{"formula": "Sc2Mg2Rh", "sg": "I4/mmm", "xc": "r2SCAN", "bulk modulus [GPa]": 63}
{"formula": "Nb2Co2GaBi", "sg": "I-42d", "xc": "r2SCAN", "bulk modulus [GPa]": 163}
{"formula": "orthorhombic Sm2TiO5", "xc": "r2SCAN", "bulk modulus [GPa]": 142}
{"formula": "NaCdP", "sg": "Pnma", "xc": "r2SCAN", "bulk modulus [GPa]": 50}
{"formula": "Zr3RhIrIn3", "sg": "P-6", "xc": "r2SCAN", "bulk modulus [GPa]": 131}
{"formula": "Ba2SrMgS4", "sg": "P2/m", "xc": "PBEsol", "bulk modulus [GPa]": 52}
{"formula": "Hf4RhCu", "sg": "P4/mmm", "xc": "PBEsol", "bulk modulus [GPa]": 144}
{"formula": "CoNi2Pd", "sg": "P4/mmm", "xc": "r2SCAN", "bulk modulus [GPa]": 209}